DFT (LDA) predicts that Pb₂CGe (R3m) has a cell volume V (hexagonal axes, Z = 3) of 296.8 Å³.
PET-OMat-S (machine-learned potential) predicts that Au₃Cd₄ (Immm) has a volume of the conventional unit cell of 279.9 Å³ and a number of formula units Z of 2.
MACE-MPA-0 (machine-learned potential) predicts that RhPt4Ag3 (P3m1) has a volume of the conventional unit cell of 130.3 Å³, a number of formula units Z of 1 and a volume per atom of 16.29 Å³.
DFT (r2SCAN) predicts that Sr₂Al₈C₇ (R3̄m) has a volume of the conventional unit cell (hexagonal axes) of 662.0 Å³ and a number of formula units Z of 3.
PET-MAD-S 1.6+D3(BJ) (machine-learned potential) predicts that In2SSe (Cm) has a cell volume V of 444.9 Å³ and a number of formula units Z of 4.
DFT (r2SCAN) predicts that W₅Cr (P4/mmm) has a unit-cell volume of 91.25 Å³ and a number of atoms in the cell of 6.
DFT (r2SCAN) predicts that LaRhAu₂ (C2/c) has a unit cell volume of 338.2 Å³, a number of formula units Z of 4 and a volume per atom of 21.14 Å³.
vdW-DF-C09 predicts that LiTaRhTl (F-43m) has a unit cell volume (16 atoms) of 254.6 Å³.
TPSS predicts that Cd₄Zn₃Te₇ (Imm2) has a unit cell volume (Z = 2) of 915.7 Å³.
DFT (r2SCAN) predicts that Ba₂ScBiO₆ (R3̄) has a cell volume V (hexagonal axes) of 444.1 Å³, a number of atoms in the cell of 30 and a volume per atom of 14.80 Å³.
DFT (r2SCAN) gives Sc₂TcO₅ (C2/m) a volume of the unit cell (32 atoms) of 366.7 Å³.
rev-vdW-DF2 predicts that Nb2S3Te (P3m1) has a unit-cell volume of 125.8 Å³ and a number of atoms in the cell of 6.